compound	space group	method	result
VTaP2	P-3m1	r2SCAN meta-GGA	volume of the conventional unit cell 58.26 Å³; number of formula units Z 1
PbSi5C3Ge3	P3m1	GGA-PBE	unit cell volume 207.3 Å³; number of atoms in the cell 12; volume per atom 17.27 Å³
Sr6CaBi2F10	I4/mmm	r2SCAN meta-GGA	conventional cell volume (38 atoms) 748.2 Å³; volume per atom 19.69 Å³
TeAsCl	P3m1	rev-vdW-DF2	unit-cell volume 80.25 Å³; number of formula units Z 1
RbSi	P-43n	r2SCAN meta-GGA	volume of the conventional unit cell (Z = 32) 2247 Å³
Ca2Zn2SeTe3	Cm	PET-MAD-S 1.6 (machine-learned potential)	volume of the conventional unit cell 476.5 Å³; number of formula units Z 2
Al2HfS5	P-1	r2SCAN+rVV10	volume of the unit cell (Z = 2) 321.4 Å³
SnGeSi2	I-42d	r2SCAN meta-GGA	cell volume V 385.6 Å³; number of formula units Z 4; volume per atom 24.10 Å³
YCo2SnC	Cmcm	r2SCAN meta-GGA	volume of the conventional unit cell 304.8 Å³; number of formula units Z 4
ZrTaSi	I4/mmm	HSE06 hybrid DFT	cell volume V (12 atoms) 216.6 Å³
Cu2ZnZrS4	I-42m	GGA-PBEsol	unit-cell volume (Z = 2) 310.5 Å³
In2AlAs3	Cmc2_1	PET-OMAD-S (machine-learned potential)	unit-cell volume (Z = 4) 630.6 Å³